Simulation summary

At the r2SCAN+rVV10 with HSE06 band edges level, a native zinc interstitial (Zn_i) in cubic ZnTe shows a unpaired electrons (charge +2) of 0.00, a unpaired electrons (charge +1) of 1 and a unpaired electrons (charge 0) of 0.00. At the r2SCAN with HSE06 band edges level, an oxygen vacancy (V_O) in Ba5Pt2O9 (P321) (site 6g at 0.18 0.49 0.47) (remark: further charges may be stable) shows a unpaired electrons (charge +1) of 1 and a unpaired electrons (charge 0) of 0.00. According to r2SCAN+rVV10 with HSE06 band edges, a copper vacancy (V_Cu) in La3CuSnSe7 (P6_3) (remark: further charges may be stable) has a unpaired electrons (charge 0) of 1 and a unpaired electrons (charge -1) of 0.00. According to r2SCAN+rVV10 with HSE06 band edges, a niobium-on-tin substitution (Nb_Sn) in 1T-SnSe2 (P-3m1) has a unpaired electrons (charge +1) of 0.00 and a unpaired electrons (charge 0) of 1. At the r2SCAN+rVV10 with HSE06 band edges level, an antimony-on-tin substitution (Sb_Sn) in Cu2CdSnTe3S (Cm) shows a unpaired electrons (charge +1) of 0.00 and a unpaired electrons (charge 0) of 1. According to r2SCAN+rVV10 with HSE06 band edges, a native arsenic interstitial (As_i) in Ga5As3Se3 (Pmm2) (remark: further charges may be stable) has a unpaired electrons (charge +3) of 0.00, a unpaired electrons (charge +1) of 0.00, a unpaired electrons (charge 0) of 1 and a unpaired electrons (charge -1) of 0.00. At the r2SCAN with HSE06 band edges level, a fluorine vacancy (V_F) in cubic BaF2 shows a unpaired electrons (charge +1) of 0.00, a unpaired electrons (charge 0) of 1 and a unpaired electrons (charge -1) of 0.00. At the r2SCAN with HSE06 band edges level, K on Ba's site in BaPd(SO4)2 (C2/m) (remark: further charges may be stable) shows a unpaired electrons (charge 0) of 1 and a unpaired electrons (charge -1) of 0.00.